compound & symmetry & system & method & remark & electron effective mass [m_e] \\
\hline
TlPH2Se2 & C2/m & - & r2SCAN+rVV10 & - & 0.43 \\
MgGaBr$_3$ & Pnma, No. 62 & - & r2SCAN+rVV10 & - & 0.85 \\
Au$_2$GaAsSe$_4$ & I-4, No. 82 & - & DFT-PBEsol & doubtful: the gap is so narrow that the bands may be inverted & 0.22 \\
V3MoO6 & R3 & - & r2SCAN+U & - & 4.90 \\
Li$_3$Pm$_2$DySe$_6$ & C2/m, No. 12 & - & DFT-r2SCAN & - & 0.45 \\
NaBaMoN3 & C2/c & - & DFT-r2SCAN & - & 1.90 \\
Ba$_4$SbI$_4$Cl & Immm, No. 71 & - & DFT-PBEsol & - & 0.44 \\
Mo$_3$S$_3$SeTe$_2$ & Cm, No. 8 & two-dimensional structure, layer count 2 & HSE12s & doubtful & 0.68 \\